Simulation summary

Pt2Ca6O in P2_1/c
functional: r2SCAN meta-GGA
formation energy per atom: -1.23 eV atom⁻¹

Sn8RuLa4 in Pmm2
functional: r2SCAN meta-GGA
magnetic moment: 0.00 μB per atom

LaRhAu in P21/c
functional: r2SCAN meta-GGA
unscreened Drude plasma frequency ħω_p: 2.44 eV
smallest eigenvalue of the unscreened plasma frequency tensor: 2.04 eV
lowest plasmon energy ħω_pl: 11.71 eV
opaque-surface solar absorptance α_sol: 47 %
daylight transmission at 10 nm thickness: 22 %
spectral width of the indefinite-permittivity range: 0.00 eV

HgZn3Se4 in Fmm2, ordered Aem2 structure
functional: r2SCAN meta-GGA
mean atomic volume: 24.3 Å3/atom

SrMnC2O6 in P-1
functional: r²SCAN+U
formation energy per atom: -2.19 eV atom⁻¹

AcScNpO6 in P-31c
functional: r2SCAN meta-GGA
magnetic moment: 0.11 μB per atom

SnRh2La6 in C2/m
functional: r2SCAN meta-GGA
plasma frequency: 2.83 eV
r.m.s. Fermi speed: 3.26 ×10⁵ m/s
interconnect figure of merit ρλ: 21.4 ×10⁻¹⁶ Ω m²
lowest plasma frequency ω_p: 2.65 eV
plasma frequency along the direction where it is highest: 3.08 eV
resistivity–mean free path product along the best axis: 18.4 ×10⁻¹⁶ Ω m²

Zn9Rh2Y3 in Immm
functional: r2SCAN meta-GGA
spectral width of the indefinite-permittivity range: 0.00 eV
avg. Im ε_inter for λ from 800 to 2500 nm: 48

Y2Pd4CuAs3 in P-4m2
functional: r2SCAN meta-GGA
lightness (L*): 74
colour parameter a*: 2
yellowness (b*): 3
chroma in the CIE L*a*b* colour space: 4

Re3ON in P-3m1
functional: r2SCAN meta-GGA
formation energy per atom: -0.51 eV atom⁻¹

SiO2-CaO-B2O3 glass (molar ratio 67:26.6:6.4)
functional: r²SCAN with HSE06's shift
remark: a learned potential made the glass
computed Tauc gap energy E_T: 6.744 eV
n at 633 nm: 1.546

AlInF4 in C2/m
functional: r²SCAN+rVV10 shifted to the HSE06 gap
n_∞: 1.83
electronic contribution to the dielectric constant: 3.35
n(589 nm): 1.98
long-wavelength birefringence: 0.435
589 nm birefringence: 0.716
photon energy at which the direct absorption coefficient reaches 1 μm⁻¹: 2.82 eV

AlGaN2 in I-42d
functional: r2SCAN meta-GGA
main component V_zz of the EFG tensor at Ga: 0.54 ×10²¹ V/m²
EFG asymmetry (Ga): 0.00
modulus of the gallium nuclear quadrupole coupling e²Qq/h: 2.22 MHz
highest ν_NQR(Ga): 1.11 MHz
main component V_zz of the EFG tensor at Al: -0.21 ×10²¹ V/m²
EFG asymmetry (Al): 0.00

HgAg3Mg2 in P-3m1
functional: MACE-MPA-0 (machine-learned potential)
Voigt–Reuss–Hill shear modulus: 12.39 GPa
modulus of elasticity (Hill average): 34.89 GPa
elastic modulus C11: 104.0 GPa
elastic modulus C12: 50.05 GPa
elastic modulus C13: 36.81 GPa
elastic modulus C33: 114.6 GPa

GeRuS in Pmn2_1
functional: r²SCAN+rVV10
formation energy per atom: -0.51 eV atom⁻¹

InPd3Ag3Sb in Imm2, -2.4% (010) biaxial strain
functional: r2SCAN meta-GGA
mean atomic volume: 17.1 Å3/atom